First-principles data

According to r²SCAN, Al₅BaCu₂ [Immm] has a Ba 5d projected DOS at the Fermi level (states/eV per Ba atom) of 0.35, a Cu 3d projected DOS at the Fermi level (states/eV per Cu atom) of 0.065 and an Al 3p projected DOS at the Fermi level (states/eV per Al atom) of 0.22. At the PET-OMat-S (machine-learned potential) level, B₂NP [P4̄m2] ((001)-plane biaxial strain: +0.8%) shows a lattice thermal conductivity at room temperature, averaged over x, y and z of 73.30 W/(m K), a 300 K lattice thermal conductivity (LTC) transverse to the c axis of 76.27 W/(m K), a lattice thermal conductivity in the c direction at room temperature of 67.36 W/(m K) and a lattice thermal conductivity (κxx + κyy + κzz)/3 at room temperature with one isotope per element of 76.76 W/(m K). According to r²SCAN, MgPd5Ag2 [P2/m] has an atomic volume of 15.6 A^3/atom. According to r²SCAN, Ca₅Ga₃ [I4/mcm] has an average on-site force constant of Ca of 48 N/m and an average on-site force constant of Ga of 57 N/m.